Simulation summary

Formula	Space group	Theory	Unit-cell volume (Z = 1) [Å³]
TaTi5C4	P3m1	DFT (PBEsol)	121.4